Cs2RuClBr5 [I4mm] | HSE06 | unit-cell volume (Z = 2): 649.2 Å³
gruzdevite (Cu₆Hg₃Sb₄S₁₂) | HSE06 | unit-cell volume (hexagonal axes): 1656 Å³ | number of atoms in the cell: 75 | volume per atom: 22.08 Å³
hexagonal Cu₇Ag [P-6m2] | EAM (force field) | unit-cell volume (Z = 1): 102.0 Å³
trigonal Li₂Ta₂Se₃S [P3m1] | PET-OMat-S (machine-learned potential) | unit-cell volume: 141.1 Å³ | number of atoms in the cell: 8
orthorhombic CdAsP [Pna2₁] | r2SCAN+rVV10 | unit-cell volume: 299.0 Å³ | number of formula units Z: 4 | volume per atom: 24.92 Å³
monoclinic K₃Ag₂AuAs₂ [C2/m] | PET-OMat-S (machine-learned potential) | unit-cell volume (Z = 2): 463.2 Å³
rhombohedral NaSrPaZrO₆ [R3] | r2SCAN | unit-cell volume (hexagonal axes, Z = 3): 459.3 Å³ | volume per atom: 15.31 Å³
PaRhSn [P-62m] | r2SCAN | unit-cell volume (Z = 3): 191.7 Å³ | volume per atom: 21.30 Å³
orthorhombic ordered NiGe₀.₅Si₀.₅ [Pmn2₁] | r2SCAN | unit-cell volume: 100.7 Å³ | number of atoms in the cell: 8
Li9Cr2F15 [P-1] | r2SCAN+U | unit-cell volume (26 atoms): 244.1 Å³
cubic AgPd₂Zn [Fm-3m] | HSEsol | unit-cell volume (16 atoms): 235.4 Å³
A15 Ta₃Si [Pm-3n] | PBE | unit-cell volume (8 atoms): 134.9 Å³ | volume per atom: 16.86 Å³
tetragonal Li₂SrGeS₄ [I-42m] | r2SCAN | unit-cell volume (Z = 2): 338.2 Å³
cubic Hf₆Zn₆N [Fd-3m] | r2SCAN | unit-cell volume: 1686 Å³ | number of atoms in the cell: 104
Y2CuGeBi [P63/mmc] | r2SCAN | unit-cell volume: 238.1 Å³ | number of formula units Z: 2
tetragonal mercurous fluoride [I4/mmm] | PET-OMat-S+D3(BJ) (machine-learned potential) | unit-cell volume (8 atoms): 152.7 Å³
orthorhombic Pd₆Ag₅Sb [Pmmm] | r2SCAN | unit-cell volume: 195.2 Å³ | number of formula units Z: 1
K3Ta(O2)4 [I-42m] | r2SCAN+rVV10 | unit-cell volume: 350.2 Å³ | number of atoms in the cell: 24
tetragonal Sr₂Cu₂SSeF₂ [P4mm] | TPSS | unit-cell volume (8 atoms): 140.5 Å³ | volume per atom: 17.57 Å³
tetragonal lanthanum orthoantimonate [I4₁/a] | SevenNet-l3i5 (machine-learned potential) | unit-cell volume (24 atoms): 350.4 Å³
tetragonal MoRh [P4/mmm] | optPBE-vdW | unit-cell volume: 29.72 Å³ | number of atoms in the cell: 2
tetragonal CaGe₂Zn₂ [I4/mmm] | HSE12 | unit-cell volume (10 atoms): 195.5 Å³
InLiO [P4/mmm] | MACE-MPA-0 (machine-learned potential) | unit-cell volume: 40.77 Å³ | number of formula units Z: 1
monoclinic Lu₆WO₁₂ [P2₁/c] | r2SCAN | unit-cell volume: 978.9 Å³ | number of formula units Z: 4